- Y₂Co₂Al (space group Cmmm): r2SCAN energy above hull 34 meV/atom, cohesive energy 4.50 eV/atom, states at Fermi level 0.46 per eV per atom, unenhanced Sommerfeld coefficient 5.45 mJ/(mol K²), density 5.38 g/cm³
- HfCoSi (space group P4/nmm), (100) facet, 7.4 Å slab: PBEsol+DMFT electronic heat capacity coefficient γ 7.494 mJ/(mol K²)
- K₄Cu₃Cl₁₀ (space group I4/mmm): r2SCAN+U energy above hull 49 meV/atom, states at Fermi level 0.15 per eV per atom, unenhanced Sommerfeld coefficient 6.1 mJ/(mol K²), density 2.88 g/cm³
- VSn₂S₆ (space group R3̄), using the NbSn₂S₆ cell parameters: PBEsol+DMFT electronic heat capacity coefficient γ 13.536 mJ/(mol K²)
- Ba₅In₆ (space group P6̄m2): r2SCAN energy above hull 43 meV/atom, cohesive energy 2.79 eV/atom, states at Fermi level 0.57 per eV per atom, unenhanced Sommerfeld coefficient 14.9 mJ/(mol K²), density 5.60 g/cm³
- a-Si₈₉C₆N₅ (2.272 g/cc): r2SCAN+rVV10 (remark: a learned potential made the glass) vibrational entropy at 300 K 2.30 k_B per atom, zero-point energy 64.8 meV/atom
- a-Si₀.₉₃Zr₀.₀₇O₀.₃₄₈N₁.₁₀₁: r2SCAN+rVV10 (remark: a learned potential made the glass) vibrational entropy at 300 K 1.34 k_B per atom, zero-point energy 107 meV/atom
- Cu₁₂GaSi₃ (space group P4/mmm): r2SCAN energy above hull 30 meV/atom, cohesive energy 4.03 eV/atom, states at Fermi level 0.26 per eV per atom, unenhanced Sommerfeld coefficient 9.9 mJ/(mol K²), density 8.10 g/cm³
- MgRh₃ (space group I4/mmm): r2SCAN energy above hull 37 meV/atom, cohesive energy 4.74 eV/atom, states at Fermi level 0.71 per eV per atom, unenhanced Sommerfeld coefficient 6.64 mJ/(mol K²), density 9.77 g/cm³
- Na2BiUO6 (space group P21/c): r2SCAN energy above hull 60 meV/atom, cohesive energy 4.94 eV/atom, states at Fermi level 0.41 per eV per atom, unenhanced Sommerfeld coefficient 9.6 mJ/(mol K²), density 7.02 g/cm³, formation energy with spin-orbit coupling -2.219 eV/atom
- BaIr₂In₂ (space group I4/mmm): r2SCAN energy above hull 10 meV/atom, cohesive energy 4.61 eV/atom, states at Fermi level 0.46 per eV per atom, unenhanced Sommerfeld coefficient 5.45 mJ/(mol K²), density 10.63 g/cm³, formation energy with spin-orbit coupling -0.383 eV/atom
- Th₄P₃S (space group R3̄m): r2SCAN energy above hull 6 meV/atom, cohesive energy 6.44 eV/atom, states at Fermi level 0.61 per eV per atom, unenhanced Sommerfeld coefficient 11.44 mJ/(mol K²), density 8.81 g/cm³, formation energy with spin-orbit coupling -1.823 eV/atom
- Zr₉Mo₄Si (space group P6₃/mmc): r2SCAN energy above hull 44 meV/atom, cohesive energy 5.79 eV/atom, states at Fermi level 0.75 per eV per atom, unenhanced Sommerfeld coefficient 24.8 mJ/(mol K²), density 7.08 g/cm³
- MgCu₂Zn₄ (space group I4/mmm): r2SCAN energy above hull 82 meV/atom, cohesive energy 2.27 eV/atom, states at Fermi level 0.30 per eV per atom, unenhanced Sommerfeld coefficient 4.90 mJ/(mol K²), density 6.90 g/cm³
- Tb5Si3B (space group P63/mcm): r2SCAN energy above hull 166 meV/atom, states at Fermi level 0.76 per eV per atom, unenhanced Sommerfeld coefficient 16.02 mJ/(mol K²), density 7.25 g/cm³
- Ta₅GaSi₂ (space group I4/mcm): r2SCAN energy above hull 0.0 meV/atom, cohesive energy 7.09 eV/atom, states at Fermi level 0.20 per eV per atom, unenhanced Sommerfeld coefficient 3.84 mJ/(mol K²), density 13.31 g/cm³, formation energy with spin-orbit coupling -0.615 eV/atom
- Y₂CoRuZn (space group Imm2): r2SCAN energy above hull 42 meV/atom, cohesive energy 4.43 eV/atom, states at Fermi level 0.66 per eV per atom, unenhanced Sommerfeld coefficient 7.80 mJ/(mol K²), density 6.93 g/cm³
- amorphous Si54C46 at 2.253 g/cm³: r2SCAN+rVV10 (remark: a learned potential made the glass) vibrational entropy at 300 K 1.50 k_B per atom, zero-point energy 92.5 meV/atom
- ordered MoSi₀.₇₅Ge₀.₂₅ (space group C2/m): PBEsol+DMFT electronic heat capacity coefficient γ 3.828 mJ/(mol K²)
- Y₂NiB₄O₁₀ (space group P2₁/c): r2SCAN+U isochoric heat capacity (50 K) 15 J/(mol K), isochoric heat capacity (100 K) 68 J/(mol K), isochoric heat capacity (200 K) 172 J/(mol K), isochoric heat capacity (298 K) 248 J/(mol K), isochoric heat capacity (600 K) 357 J/(mol K), isochoric heat capacity (1000 K) 398 J/(mol K)
- V4AlC3 MAX phase (space group P63/mmc): PBEsol+DMFT at 600 K with a fixed double counting magnetic ions' share of the states at the poorer edge of the gap by DMFT, taken as 0 if there is no gap or a wide band sets it 0.00 %, electronic heat capacity coefficient by DMFT 8.16 mJ/(mol K²)
- MnZnAl2 (space group I-4m2): r2SCAN energy above hull 0.0 meV/atom, cohesive energy 3.19 eV/atom, states at Fermi level 0.27 per eV per atom, unenhanced Sommerfeld coefficient 2.56 mJ/(mol K²), density 5.16 g/cm³
- TaTiNb₄Ge₄ (space group P4/m), +0.75% (110) biaxial strain: PBEsol+DMFT electronic heat capacity coefficient γ 15.11 mJ/(mol K²)
- Co₅₈Nb₁₈Al₇Si₁₇ amorphous alloy: r2SCAN (remark: a learned potential made the glass; some cells are partly ordered) vibrational entropy at 300 K 3.34 k_B per atom, zero-point energy 40.7 meV/atom